Computed values

Within SevenNet-l3i5 (machine-learned potential), TiTa2NbO8 (space group C222) is found to have a cell volume of 303.7 Å³, a number of atoms in the cell of 24 and a volume per atom of 12.65 Å³.